First-principles data

MgPdCu [Imma, orthorhombic] by r2SCAN → M_tot per f.u. 0.00 μB
Mn₃Fe [Cmmm, orthorhombic] by r2SCAN → M_tot per f.u. 0.00 μB
Mg₂Ti₆Zn [I4/mmm, tetragonal] by r2SCAN+rVV10 → M_tot per f.u. 0.57 μB
Ni₂CuSi₂ [R-3m, rhombohedral] by r2SCAN → M_tot per f.u. 0.00 μB